Calculated properties

- Y2PdSi3 (P6/mmm): DFT (r2SCAN) nearest neighbours (Si–Si) 2.34 Å, nearest neighbours (Pd–Si) 2.35 Å, nearest neighbours (Y–Si) 3.10 Å, nearest neighbours (Y–Pd) 3.11 Å
- SbO(AsO4) (C2/c): DFT (r2SCAN) nearest neighbours (As–O) 1.68 Å, nearest neighbours (Sb–O) 1.92 Å
- Cs3LaSm2S6 (C2/m): r²SCAN+rVV10 nearest neighbours (Sm–S) 2.83 Å, nearest neighbours (La–S) 2.90 Å, nearest neighbours (Cs–S) 3.46 Å
- YAuGa3 (I4mm): DFT (r2SCAN) nearest neighbours (Au–Ga) 2.46 Å, nearest neighbours (Y–Ga) 3.12 Å
- Fe3Co (C2/m): DFT (r2SCAN) nearest neighbours (Fe–Co) 2.44 Å, nearest neighbours (Fe–Fe) 2.44 Å
- Cs3AcPu2Te6 (C2/m): r²SCAN+rVV10 nearest neighbours (Pu–Te) 3.18 Å, nearest neighbours (Ac–Te) 3.31 Å, nearest neighbours (Cs–Te) 3.75 Å
- AgCuO2 (C2/m): DFT (r2SCAN) nearest neighbours (Cu–O) 1.85 Å, nearest neighbours (Ag–O) 2.15 Å
- Rb2CuBr5 (I4mm): r²SCAN+rVV10 nearest neighbours (Cu–Br) 2.38 Å, nearest neighbours (Rb–Br) 3.52 Å
- Eu2Mg3H10 (C2/m): DFT (r2SCAN) nearest neighbours (Mg–H) 1.85 Å, nearest neighbours (Eu–H) 2.42 Å
- ZrTiSnO6 (P42nm): DFT (r2SCAN) nearest neighbours (Ti–O) 1.95 Å, nearest neighbours (Sn–O) 2.06 Å, nearest neighbours (Zr–O) 2.09 Å
- Sc3MgZr4 (P-1): DFT (r2SCAN) nearest neighbours (Sc–Zr) 3.00 Å, nearest neighbours (Zr–Zr) 3.04 Å, nearest neighbours (Sc–Mg) 3.10 Å, nearest neighbours (Sc–Sc) 3.13 Å
- Cs2Sn2SeS2 (C2/m): r²SCAN+rVV10 nearest neighbours (Sn–S) 2.62 Å, nearest neighbours (Sn–Se) 2.67 Å, nearest neighbours (Cs–S) 3.47 Å
- Fr2AgPS4 (P-1): r²SCAN+rVV10 nearest neighbours (P–S) 2.03 Å, nearest neighbours (Ag–S) 2.46 Å, nearest neighbours (Fr–S) 3.46 Å
- Y4InN2S (P-6m2): DFT (r2SCAN) nearest neighbours (Y–N) 2.43 Å, nearest neighbours (Y–S) 2.79 Å, nearest neighbours (Y–In) 3.28 Å
- C17H10BrNO4 (P21): r²SCAN+rVV10 nearest neighbours (C–H) 1.08 Å, nearest neighbours (C–O) 1.21 Å, nearest neighbours (O–N) 1.22 Å, nearest neighbours (C–C) 1.39 Å, nearest neighbours (C–Br) 1.90 Å
- Ag2BeSiS4 (I-4): DFT (r2SCAN) nearest neighbours (Be–S) 2.12 Å, nearest neighbours (Si–S) 2.14 Å, nearest neighbours (Ag–S) 2.55 Å
- Sr2ScInSe5 (Cmc21): r²SCAN+rVV10 nearest neighbours (In–Se) 2.50 Å, nearest neighbours (Sc–Se) 2.61 Å, nearest neighbours (Sr–Se) 3.09 Å
- NiPdIO6 (P42nm): DFT (r2SCAN) nearest neighbours (I–O) 1.95 Å, nearest neighbours (Ni–O) 2.01 Å, nearest neighbours (Pd–O) 2.03 Å
- WMoFeB2 (Imm2): DFT (r2SCAN) nearest neighbours (B–B) 1.82 Å, nearest neighbours (Fe–B) 2.10 Å, nearest neighbours (Mo–B) 2.32 Å, nearest neighbours (W–B) 2.32 Å
- Ag9In2Sn (P4/mmm): DFT (r2SCAN) nearest neighbours (Ag–Ag) 2.96 Å, nearest neighbours (Ag–In) 2.96 Å, nearest neighbours (Ag–Sn) 2.96 Å
- diiridium trisulfide (Ir2S3) (Pbcn): DFT (r2SCAN) nearest neighbours (Ir–S) 2.31 Å
- HfFeSb (F-43m): DFT (r2SCAN) nearest neighbours (Fe–Sb) 2.65 Å, nearest neighbours (Hf–Fe) 2.65 Å
- Ca4PdPt2 (R-3m): DFT (r2SCAN) nearest neighbours (Ca–Pt) 2.99 Å, nearest neighbours (Ca–Pd) 3.01 Å
- indium sulphide (In2S3) (Cm): r²SCAN+rVV10 nearest neighbours (In–S) 2.49 Å